Simulation summary

Mn₂MoNiO₆ (#146) | DFT (r2SCAN) (remark: doubtful: the average over energy may be far from the value at the Fermi level itself, and can even change the other way) | degree of spin polarisation around E_F -98.38 %
As₃Mg₂PSi₂ (#5), O-on-P substitution (O_P), under the most favorable growth conditions for the defect | r2SCAN with HSE06 band edges | energy of defect formation with the Fermi level at the gap centre 2.21 eV